Simulation summary

At the the RPA on the bulk modulus (on r2SCAN's orbitals) level, Al2CaAs2 [No. 166] shows a bulk modulus in the random-phase approximation of 68.2 GPa.